First-principles data

crystal; space group; functional; remark; magnetic moment [μB per formula unit]
Ta7Sn3O20; Cc; r²SCAN; the magnetic order is undecided; 0.91
InRhLi2; F-43m; r²SCAN; -; 0.00
Al4Ni3; I4/mmm; r²SCAN; -; 0.00
Ni2La2BaO6; I4/mmm; r2SCAN+U; -; 0.00
BiRu2O6; P-31m; r²SCAN; -; 0.00
Sn5Nb3Cs2I; P-6m2; r²SCAN; the magnetic order is undecided; 0.50
Mn3Mo3C; Fd-3m; r²SCAN; -; 2.89
β-HfMo2O8; C2/c; HSE; -; 0.00
TiSi; Fm-3m; r²SCAN; -; 0.00
AlLa4S3; Pm-3m; GGA-PBEsol; -; 0.00
MgC2N2; P-3m1; r²SCAN; -; 0.00
Pt6RuFe; C2/m; r²SCAN; -; 0.00